DFT results

Formula; Symmetry; Case; Theory; Remark; Result
SrNbWO6; P4/mmm; -; r2SCAN; -; volume 13 Å^3/atom
Zn3(VO)2(PO4)4; Fmm2, orthorhombic; -; r2SCAN; -; "frequency ω of the strongest infrared-active mode 903 cm-1; maximum IR mode intensity 5236 km/mol; summed IR intensity ΣI_IR 26331 km/mol; highest LO frequency of the IR-active modes 1354 cm-1"
C7H7NO3; P-1, triclinic; -; r2SCAN+rVV10; -; "C24 -1.7 GPa; C25 2.3 GPa; C26 -0.6 GPa; C34 -8.4 GPa; C35 16.8 GPa; C36 -7.8 GPa"
orthorhombic SrTcO3; -; -; r2SCAN; -; "Sr root mean square displacement (1D RMSD) at 298 K 0.082 angstrom; Tc root mean square displacement (1D RMSD) at 298 K 0.051 angstrom; O root mean square displacement (1D RMSD) at 298 K 0.086 angstrom"
BaMgPt2Ga; I-4m2, tetragonal; -; r2SCAN; -; "dNN(Mg–Pt) 2.63 angstrom; dNN(Pt–Ga) 2.63 angstrom; dNN(Ba–Pt) 3.37 angstrom"
YTaRu2; P4/mmm; -; r2SCAN; -; "density of states at the Fermi level with spin-orbit coupling 0.33 per eV per atom; cohesive energy including spin-orbit coupling 6.41 eV per atom"
Ca4Hf4O11; Pm; at 300 K; r2SCAN; -; "Λ_median of heat-carrying phonons 35 nm; median group velocity of heat-carrying phonons 3.0 km/s; thermal-conductivity-weighted median phonon lifetime 9.8 ps"
Zn5Ga7; C2/m, monoclinic; -; r2SCAN; -; "imaginary part of the interband dielectric function at 3 eV 6.4; imaginary part of the interband dielectric function at 5 eV 1.1"
Zr4I8BrCl3; Cm, monoclinic; -; rev-vdW-DF2; -; calculated electronic band gap 0.0 eV
SrRh2B2; Fddd; electrons; r2SCAN+SOC; The undoped crystal's own electrons and holes change the coefficient by 10 μV/K or more up to 10²¹ per cm³ at 300 K, up to 10²¹ at 600 K and up to 10²¹ at 900 K, and the second set's often at heavier doping and lower temperature too. Those values, of which some even have their sign reversed, hang on the overlap, and on giving electrons and holes the same relaxation time. r2SCAN can close a real gap. HSE06 gives these bands no gap; "S at carrier concentration 1e+18 cm⁻³ and T = 600 K 21 μV/K; S at carrier concentration 1e+19 cm⁻³ and T = 600 K 20 μV/K; S at carrier concentration 1e+20 cm⁻³ and T = 600 K 19 μV/K; S at carrier concentration 1e+21 cm⁻³ and T = 600 K 2 μV/K"
Pr3Si2O8Cl; C2/c, monoclinic; -; HSE06; 4f levels left out; calculated smallest valence-to-conduction band separation at the same k-point 6.77 eV
Bi2InS4F; C2/m, monoclinic; p-type carriers; HSE06+SOC; -; "S at carrier concentration 1e+18 cm⁻³ and T = 600 K 744 μV/K; S at carrier concentration 1e+19 cm⁻³ and T = 600 K 546 μV/K; S at carrier concentration 1e+20 cm⁻³ and T = 600 K 350 μV/K; S at carrier concentration 1e+21 cm⁻³ and T = 600 K 166 μV/K"